Computed values

r2SCAN+rVV10 run on SiC2N4(111) deposited on Sc2O2S(0001) finished: shortest interatomic distance across the interface = 1.64 Å
r2SCAN+rVV10 run on LaS(100) deposited on Pd5B2(100) finished: shortest interatomic distance across the interface = 2.52 Å